Calculated properties

r²SCAN+U gives CaCrP2O7 in P-1 (absolute temperature 600 K) a lattice thermal conductivity of 1.6 W/(m K), an isotopically pure lattice thermal conductivity of 1.6 W/(m K), a lattice thermal conductivity in 100 nm grains of 1.5 W/(m K), a lattice thermal diffusivity of 0.52 mm²/s, an isochoric heat capacity of 3.01 MJ/(m³ K) and a heat capacity weighted anharmonic linewidth percent of frequency of 7.1.

r2SCAN gives Y5Pd2In4 in Pbam a bulk modulus of 72 GPa.

r2SCAN gives Sc2MnGe2 in P4/mbm (remark: metallic, and in good metals electrons carry most of the heat) a bulk over shear modulus of 1.28, a longitudinal sound speed of 5.86 km/s, a transverse sound speed of 3.63 km/s, a mean sound speed of 4.00 km/s, a Debye temperature of 453 K and a minimum lattice thermal conductivity of 1.1 W/(m K).

MEAM (force field) gives the (11-20) surface plane of NiCu5 in P-3m1 (7.5 Å thick film) a surface energy of 1.5 J/m².